Simulation summary

| Compound | Space group | System | Method | Longest center-to-vertex distance in the Pd coordination polyhedron [Å] | Mean transverse normal strain [%] |
|---|---|---|---|---|---|
| Pd2B | Pnnm | +2% uniaxial strain along [001] | r²SCAN | 2.124 | -0.659 |